Ag4Zn3Ga (space group P4/mmm, no. 123); r2SCAN; average QTAIM charge of Ag -0.28 e; average QTAIM charge of Zn 0.31 e; average QTAIM charge of Ga 0.18 e
Pb2GeSeTe2 (space group Imm2, no. 44); LDA; direction-averaged hole mass m_h (harmonic mean) 0.094 m_0
AuHfN (space group R-3m, no. 166); r2SCAN; electronic density of states at the Fermi level N(E_F) 0.011 per eV per atom
MgMnSn2O6 (space group R3, no. 146); PBEsol; total magnetic moment per atom 0.50 μB/atom
Ag4TeF10 (space group I4/m, no. 87); r2SCAN; average spin moment per Ag atom including induced moments 0.50 Bohr magnetons
ordered LiI0.25Cl0.75 (space group Pmn21, no. 31); HSE06; calculated band gap 6.10 eV
AgF2 (space group Immm, no. 71); r2SCAN+rVV10; E above hull 49 meV atom⁻¹; cohesive energy (E_coh) 2.94 eV/atom; ρ_calc 5.93 g/cm3; vs experiment: AgF2 (orthorhombic, Pbca): density = 5.942 g/cm³
K2NdP2S7 (space group P21/c, no. 14); r2SCAN+rVV10 (remark: 4f levels left out); E above hull 0.0 meV atom⁻¹; ρ_calc 2.81 g/cm3